First-principles data

double perovskite IrNaO6Pr2
functional: DFT-r2SCAN
Weiss temperature neglecting the 4f magnetic moments: 11 K